DFT results

Compound; Symmetry; Functional; Remark; Result
calcium metagermanate; I4/mcm, tetragonal; r2SCAN; -; "conventional cell volume 208.1 Å³; number of atoms in the cell 20"
Y2Sc3Ni3; P21/c; r2SCAN; -; "cell volume V (Z = 8) 1300 Å³; volume per atom 20.31 Å³"
SnSi2Ge3; P3m1; PBEsol; -; volume of the unit cell (6 atoms) 141.9 Å³
CoRe2Ta3Si3; P-62m, hexagonal; r2SCAN; -; "volume of the unit cell 388.8 Å³; number of atoms in the cell 27"
GaInS2Se; Cmc21, orthorhombic; r2SCAN+D3(BJ)-ATM; -; "unit cell volume 470.3 Å³; number of formula units Z 4"
TmSc2O4I; P4/mmm; PBEsol; -; "unit cell volume 124.0 Å³; number of atoms in the cell 8"
UMn4Al8; I4/mmm; LDA; doubtful; "unit cell volume (Z = 2) 358.5 Å³; volume per atom 13.79 Å³"
hexagonal close-packed calcium metal; -; r2SCAN; -; "unit cell volume 86.96 Å³; number of atoms in the cell 2"
FeScNa2O4; P2/m, monoclinic; PBEsol; -; "unit cell volume 88.65 Å³; number of atoms in the cell 8"
NpHgRb2Cl6; R-3, rhombohedral; r2SCAN+rVV10; -; cell volume V (hexagonal axes, Z = 3) 1005 Å³
yttrium(II) oxide; R-3m, rhombohedral; r2SCAN+rVV10; -; unit cell volume (hexagonal axes, Z = 6) 215.0 Å³
PdCs2C2; P-3m1, trigonal; MACE-MPA-0 (machine-learned potential); -; "unit cell volume 149.4 Å³; number of formula units Z 1"
Mn2Na11I4Cl11; I-4m2, tetragonal; r2SCAN+U+rVV10; -; "volume of the unit cell (56 atoms) 1435 Å³; volume per atom 25.62 Å³"
IrEuRbH6; F-43m, cubic; r2SCAN; -; "unit cell volume 487.4 Å³; number of atoms in the cell 36; volume per atom 13.54 Å³"
MoWPt6Ge8; R3; MACE-MPA-0 (machine-learned potential); -; "volume of the conventional unit cell (hexagonal axes) 757.4 Å³; number of atoms in the cell 48; volume per atom 15.78 Å³"
Cu2NaS2; P-3m1, trigonal; r2SCAN+rVV10; -; "volume of the unit cell 83.45 Å³; number of formula units Z 1"
Pb4C3Ge; Amm2, orthorhombic; rev-vdW-DF2; -; "unit-cell volume 372.1 Å³; number of formula units Z 2; volume per atom 23.26 Å³"
Ga3PAs2; I-4m2, tetragonal; PBE; -; unit cell volume (12 atoms) 272.7 Å³
GaZnSm2; P4/mmm, tetragonal; PET-OMat-S (machine-learned potential); -; "cell volume V 97.09 Å³; number of formula units Z 1"
NaGaS2; P-6m2; PBE+D3(BJ); -; "unit cell volume (8 atoms) 191.0 Å³; volume per atom 23.87 Å³"
Cu7Ag; Fm-3m, cubic; LDA; -; "volume of the conventional unit cell (32 atoms) 374.0 Å³; volume per atom 11.69 Å³"
Ga7P6As; R3m; GFN1-xTB (tight binding); -; cell volume (hexagonal axes, Z = 3) 953.3 Å³
alpha-germanium; -; GFN1-xTB (tight binding); -; conventional cell volume (8 atoms) 195.1 Å³
palladium monotelluride; Cmcm, orthorhombic; HSE06; -; "cell volume V 185.0 Å³; number of atoms in the cell 8; volume per atom 23.13 Å³"
GaZnTiMg; Pmmm, orthorhombic; rVV10; -; conventional cell volume (Z = 1) 66.04 Å³
Bi5SbSe2Te7; P3m1; r2SCAN+D3(BJ); -; "conventional cell volume (Z = 1) 497.9 Å³; volume per atom 33.20 Å³"
ZnMgO2; P3m1, trigonal; PBE+D3(BJ); -; "unit cell volume 48.66 Å³; number of formula units Z 1; volume per atom 12.16 Å³"
KInC2O6; Pbcn, orthorhombic; r2SCAN; -; "unit cell volume (40 atoms) 518.8 Å³; volume per atom 12.97 Å³"
Al6IrSi2; P-62m, hexagonal; PBEsol; -; "cell volume V 143.1 Å³; number of atoms in the cell 9"
ZrSiC2; Pmm2, orthorhombic; MS2; -; "unit-cell volume 49.67 Å³; number of formula units Z 1; volume per atom 12.42 Å³"
MoNaOBr2F3; C2/m, monoclinic; rev-vdW-DF2; -; "volume of the conventional unit cell 631.4 Å³; number of formula units Z 4"
SnCeS4; P4/mmm, tetragonal; PBEsol; -; "cell volume 133.7 Å³; number of formula units Z 1"